- C4Ge4Pb3Si5 (Pm, no. 6): DFT-PBEsol volume of the unit cell (Z = 1) 278.8 Å³, volume per atom 17.42 Å³
- yttrium osmium boride (Y3Os8B6) (Fmmm, no. 69): DFT-PBE volume of the unit cell (68 atoms) 932.3 Å³
- hafnium zirconium oxide (HfZrO) (P2_1/c, no. 14): DFT-r2SCAN volume of the unit cell (12 atoms) 186.8 Å³
- rhodium cobalt phosphide (RhCoP) (P4/nmm, no. 129): DFT-HSE06 volume of the unit cell (Z = 2) 68.92 Å³
- barium zirconium tin oxide (Ba2ZrSnO6) (Fm-3m, no. 225): DFT-r2SCAN volume of the unit cell 579.5 Å³, number of formula units Z 4
- Ta4MnAl7 (R-3m): DFT-r2SCAN volume of the unit cell (hexagonal axes, Z = 3) 549.7 Å³
- Heusler GaNbNi2 (Fm-3m, no. 225): optB88-vdW volume of the unit cell 214.4 Å³, number of formula units Z 4
- Ta4Pt5Pd (P4/mmm): EAM (force field) (remark: doubtful: it relaxed to a cell whose proportions differ from the given one's by over 8%) volume of the unit cell (10 atoms) 162.1 Å³
- copper zinc oxide (Cu5Zn2O7) (C2/m, no. 12): DFT-PBEsol volume of the unit cell (Z = 2) 260.1 Å³, volume per atom 9.290 Å³
- barium titanium manganese selenide (Ba2TiMnSe6) (P-3m1, no. 164): DFT-PBEsol (remark: not the ground state) volume of the unit cell 241.6 Å³, number of formula units Z 1
- Ca4F4SSe (C2/m, no. 12): DFT-PBEsol volume of the unit cell 349.2 Å³, number of formula units Z 2, volume per atom 17.46 Å³
- InGa4AlP6 (P3m1): DFT-PBE volume of the unit cell (12 atoms) 261.0 Å³
- Tm-Lu-Al compound TmLu3Al8 (Pmmm, no. 47): DFT-r2SCAN volume of the unit cell 235.1 Å³, number of atoms in the cell 12
- Fe-Pd compound FePd7 (I4/mmm, no. 139): DFT-r2SCAN volume of the unit cell (16 atoms) 234.6 Å³, volume per atom 14.66 Å³
- CHfSiW (R3m, no. 160): DFT-r2SCAN volume of the unit cell (hexagonal axes) 170.8 Å³, number of atoms in the cell 12
- barium zirconium telluride (Ba3Zr2Te7) (I4/mmm, no. 139): PET-MAD-S 1.6 (machine-learned potential) volume of the unit cell (Z = 2) 905.8 Å³